Computed values

- Y5ZrCu4 (P4/mmm): r²SCAN total spin moment 0.00 μB/formula unit
- Ta2AlCaO6 (Pmmm, #47): r2SCANh total spin moment 0.00 μB/formula unit
- ZnMnF4 (C2/c): r2SCAN+U total spin moment 0.00 μB/formula unit
- NpP (P-6m2, #187): PBEsol+SOC (remark: another spin order may be lower) total spin moment 3.50 μB/formula unit
- ilmenite-type MnGeO3 (R-3, #148): GGA-PBEsol total spin moment 0.00 μB/formula unit
- Ag2ZnGeTe3Se (Cm): r2SCAN+rVV10 total spin moment 0.00 μB/formula unit
- TiB (Pnma): r2SCAN+D3 total spin moment 0.00 μB/formula unit
- SrBeSi (P63/mmc): r²SCAN total spin moment 0.00 μB/formula unit
- Cs5GeO3N2H3 (Pc, #7): r²SCAN total spin moment 0.00 μB/formula unit
- Co2Li2TeO6 (C2/m, #12): PBE+U (remark: another spin order may be lower) total spin moment 6.00 μB/formula unit
- CaBi2O7B2 (Pnma, #62): HSE total spin moment 0.00 μB/formula unit
- TaCuO3 (C2/m, #12): r2SCAN+U total spin moment 0.00 μB/formula unit